r2SCAN gives BaPdPtGa2 [P4/nmm] a η of the EFG at Ba of 0.00, an EFG Vzz (Pd) of 9.85 ×10²¹ V/m² and a η of the EFG at Pd of 0.00.